First-principles data

Hg2SnI2 (space group Cmmm) by r2SCAN+rVV10 -> color coordinate L* 70, CIELAB a* (+ red, − green) -3, CIELAB b* 4, C*_ab 5
orthorhombic Rb3SbO4 (space group No. 44), using the Cs3SbO4 cell parameters by DFT-PBEsol -> electron effective mass m* 0.46 m₀
orthorhombic VCo2Pt6 (space group No. 69) by DFT-r2SCAN -> NN Co–Pt separation 2.62 angstrom, NN V–Pt separation 2.63 angstrom
monoclinic Ba3In8Ga3 (space group No. 12) by DFT-r2SCAN -> mean net atomic charge of Ba from Bader analysis 1.18 e, mean net atomic charge of In from Bader analysis -0.28 e, mean net atomic charge of Ga from Bader analysis -0.45 e
AlSb(BO3)2 (space group R-3) by DFT-r2SCAN -> volume 9.9 Å^3/atom
zirconium substitution for nickel at the type A interface between NiSi2(111) and Si(111), 1.95×10¹⁴ atoms/cm² by DFT-r2SCAN (remark: another sort of site lies lower; an idealized interface; this method failed its lab check) -> n-type Schottky barrier height 0.19 eV, hole Schottky barrier height 0.59 eV
rhombohedral Ca2DyUO6 (space group No. 146) by r2SCAN+U -> VB1–VB2 splitting in the spin channel of the VBM 1.36 eV, splitting between the highest spin-up and highest spin-down valence states 1.27 eV
ZrTe (space group P4/nmm) by r2SCAN+rVV10 -> E_f -1.02 eV/atom